Computed values

- HfTiV2N4 (space group Pmm2): PET-OMat-S (machine-learned potential) lowest optical-branch frequency at the BZ center (negative for an imaginary mode) -207.6 cm^-1
- AcOAt (space group P4/nmm, no. 129): r2SCAN+rVV10 shifted to the HSE06 gap optical absorption edge at 1 μm⁻¹ (direct transitions only) 4.09 eV, computed absorption onset relative to the band gap 0.03 eV, optical absorption edge at 10 μm⁻¹ (direct transitions only) 4.72 eV, α at 589 nm (direct transitions only) 0.00 per μm, ideal solar cell efficiency for a 0.5 μm thick absorber with direct absorption only 0.0 %
- In$_{2}$GaAlO$_{6}$ (space group P-6m2, no. 187), (0001) plane strained biaxially by +2.4%: PET-OMAD-S (machine-learned potential) elastic strain energy 11.79 meV/atom, average in-plane normal stress (+ tensile, − compressive) 6.668 GPa
- Mg$_{6}$AgZn$_{2}$ (space group P-3m1, no. 164): r2SCAN (remark: metallic, and in good metals electrons carry most of the heat) B/G 2.89, longitudinal acoustic velocity 4.50 km/s, transverse sound velocity 2.19 km/s, v$_{m}$ 2.46 km/s, Θ$_{D}$ 274 K, minimum lattice thermal conductivity κ$_{min}$ 0.69 W m-1 K-1